Simulation summary

compound; symmetry; system; theory; remark; formation energy with Fermi level in mid gap [eV]
orthorhombic ordered Mg0.5Cd0.5Te; Pmn21; tellurium-on-cadmium antisite defect (Te_{Cd}), at the chemical potential limit most favorable to the defect; r2SCAN+rVV10 with HSE06 band edges; -; 1.58
BiSe2; C2/m; interstitial H, in the growth that favours it most; r2SCAN+rVV10 with HSE06 band edges; -; 0.94
Sr2MgTeO6; C2/m; N on O's site, site 8j at 0.02 0.26 0.28, in the growth that favours it most; r2SCAN with HSE06 band edges; -; 3.76
monoclinic Bi5 N1 O10; P21/c; lithium interstitial defect (Li_{i}), assuming phase equilibrium with the bulk decomposition products; r2SCAN with HSE06 band edges; further charges may be stable; 1.16
orthorhombic ZnSb; Pbca; C on Sb's site, in the growth that favours it most; r2SCAN with HSE06 band edges; -; 2.92
tetragonal Ga1 Ni2 Sb1 Ti2; I-42d; arsenic dopant on an antimony site (As_{Sb}), at the chemical potential limit most favorable to the defect; r2SCAN with HSE06 band edges; -; 0.00
2H-WSe2; -; zinc dopant on a tungsten site (Zn_{W}), at the chemical potential limit most favorable to the defect; r2SCAN+rVV10 with HSE06 band edges; further charges may be stable; 3.54
orthorhombic Ca2 O4 Sn1; Imma; fluorine dopant on an oxygen site (F_{O}), 8i, frac. coords. 0.24 0.25 0.04, growth conditions minimizing the defect's E_form; r2SCAN with HSE06 band edges; -; -0.31